keatite (SiO2) [P43212, no. 96] | BSE on r²SCAN | O K-edge XLD: 0.411 Mb | E_CBM − E_peak for the first O K-edge XANES peak (BSE): -0.7 eV